First-principles data

Formula; Symmetry; Case; Theory; Remark; Cell spin magnetic moment [μB]; Highest spin magnetic moment among all atomic sites [μB]
FrScSe2; P63/mmc; As substituting for Se, 1 in 16; r2SCAN meta-GGA; -; 1; 0.420
Y3RuO7; C2221, No. 20; Co_Ru, 1 in every 4 substituted; r2SCAN meta-GGA; not the ground state; 11; 1.784